DFT results

Crystal  Space group  Method  Remark  Result
triclinic SrCaAl₂Si₂N₆  P1  r2SCAN  signs depend on the cell's orientation  piezoelectric modulus e11 0.15 C m⁻²; piezoelectric modulus e12 -0.40 C m⁻²; piezoelectric modulus e13 -0.30 C m⁻²; piezoelectric modulus e14 0.12 C m⁻²; piezoelectric modulus e15 0.17 C m⁻²; piezoelectric modulus e16 0.01 C m⁻²
rhombohedral Zn₃Re₄Si₅O₆N₁₀ (11-20) surface  R3m  PBEsol  -  surface energy γ 2.16 J/m2